First-principles data

At the HSE06 + SOC level, p-type carriers in La2ScRhO6 (space group P21/c) shows a S (900 K, doping 1e+18 cm⁻³) of 822 uV/K, a S (900 K, doping 1e+19 cm⁻³) of 624 uV/K, a S (900 K, doping 1e+20 cm⁻³) of 426 uV/K and a S (900 K, doping 1e+21 cm⁻³) of 232 uV/K.